| crystal | symmetry | system | theory | first-shell Ir bond distance (max.) [Å] | strain along the (001) plane normal [%] |
|---|---|---|---|---|---|
| orthorhombic NiIr5 | Cmmm | +1% biaxial strain in the (001) plane | r2SCAN | 2.781 | -0.976 |